Formula  Symmetry  System  Theory  Result
NaFeClBr3  P1  -  PBEsol  highest spin magnetic moment among all atomic sites 3.655 μ_B
RbLuO2  R-3m  at 600 K  r2SCAN  median speed of the phonons responsible for heat conduction along the hardest heat-flow direction 1.7 km s⁻¹; median phonon lifetime (heat-carrying modes, minimum-κ direction) 5.3 ps
LaNi₄In₆  #121  -  r2SCAN  elastic stiffness constant C11 187 GPa; elastic stiffness constant C12 36.9 GPa; elastic stiffness constant C13 55.3 GPa; elastic stiffness constant C33 177 GPa; elastic stiffness constant C44 53.8 GPa; elastic stiffness constant C66 36.8 GPa
MgTiBr₆  #148  -  HSE06  elastic stiffness c13 15.24 GPa; elastic stiffness c33 56.36 GPa; elastic stiffness c44 19.39 GPa; Poisson's ratio (Hill) 0.195; polycrystalline P-wave velocity 3.291 km s⁻¹; polycrystalline transverse sound velocity 2.026 km s⁻¹
Ca₇H₁₂At₂  #174  -  r2SCAN  closest Ca–H contact distance 2.22 Å; closest H–At contact distance 3.21 Å; closest Ca–At contact distance 3.22 Å
MnB2O4  P21/c  -  r²SCAN+U  average partial charge on manganese by Bader partitioning 1.58 e; average partial charge on boron by Bader partitioning 2.44 e; average partial charge on oxygen by Bader partitioning -1.61 e
ZnIn₂Sn  #123  -  r2SCAN  DOS at the Fermi level (SOC included) 0.44 per eV per atom
FeNi₄Pt₇  #2  -  r2SCAN  number of 3d electrons per iron atom in filled states 6.4; E_F-referenced center of mass of the occupied Fe 3d partial DOS -3.84 eV; number of 3d electrons per nickel atom in filled states 8.7; E_F-referenced center of mass of the occupied Ni 3d partial DOS -2.07 eV; number of 5d electrons per platinum atom in filled states 9.0; E_F-referenced center of mass of the occupied Pt 5d partial DOS -3.71 eV